## Lu2PtAg (P4/mmm)
r2SCAN results
ρ<sub>ab</sub> (phonon-limited, 300 K): 16.47 μΩ·cm
ρ<sub>c</sub> (phonon-limited, 300 K): 17.46 μΩ·cm
e-ph coupling constant: 0.524
average distance an electron travels between collisions at 300 K: 5.941 nm

## Tl<sub>2</sub>PtAs<sub>2</sub>S<sub>6</sub> (P-3)
r²SCAN+rVV10 results
electric field gradient V<sub>zz</sub> at Tl: -6.06 ×10²¹ V/m²
(V<sub>xx</sub> − V<sub>yy</sub>)/V<sub>zz</sub> at the Tl site: 0.00
electric field gradient V<sub>zz</sub> at As: -18.1 ×10²¹ V/m²
(V<sub>xx</sub> − V<sub>yy</sub>)/V<sub>zz</sub> at the As site: 0.00
size of the As NMR quadrupolar coupling C<sub>Q</sub>: 136 MHz
frequency of the uppermost As NQR line: 68.2 MHz

## Cs<sub>2</sub>SbO<sub>3</sub>F (I4mm)
PBEsol results
lowest optical-branch frequency at the BZ center (negative for an imaginary mode): 71.40 cm-1
mean high-frequency relative permittivity: 3.978
long-wavelength refractive index n<sub>∞</sub> averaged over polarisation directions: 1.995
birefringence n<sub>∥</sub> − n<sub>⊥</sub> relative to the optic axis: -0.246

## P4/mmm TiAl(001) on Pm-3m ScPt3(100), fit 3
r²SCAN+rVV10 results
interfacial work of separation: 6.65 J/m²
shortest interatomic distance across the interface: 2.68 Å
work function of the film minus that of the substrate: -0.555 eV